Computed values

V<sub>6</sub>TcRh [I4/mmm] | r2SCAN meta-GGA | unit cell volume: 212.3 Å³ | number of formula units Z: 2